| compound | symmetry | functional | result |
|---|---|---|---|
| Zn₂PN₃ | P6₃mc | r²SCAN | unit-cell volume 376.6 Å³; number of formula units Z 6 |
| AlGa₃Sb₄ | Cm | MACE-MPA-0 (machine-learned potential) | unit cell volume (16 atoms) 477.2 Å³ |
| indium arsenate | I4₁/amd | LDA | unit cell volume 283.5 Å³; number of formula units Z 4 |
| cubic perovskite AgMgF3 | Pm-3m | GGA-PBEsol | unit cell volume (Z = 1) 60.11 Å³ |